{"compound": "Ag2GaAlTe4", "space_group": "I-4, No. 82", "method": "AMSET without the carriers' screening of phonons (r2SCAN's bands fitted to HSE06's, with spin-orbit coupling)", "relative contribution of polar optical phonons to hole scattering in the pure crystal at 600 K [%]": 92, "best-to-worst-axis S²σ ratio at 600 K from AMSET, at the hole concentration that maximises the best-axis S²σ": 1.2, "AMSET best-axis power factor S²σ at optimal hole doping at 600 K [μW/(cm K²)]": 17.8, "electrical conductivity σ computed with AMSET for 10¹⁹ cm⁻³ hole doping at 600 K [S/cm]": 60, "AMSET-calculated mobility at 600 K for a hole concentration of 10¹⁹ cm⁻³ [cm2/V·s]": 38}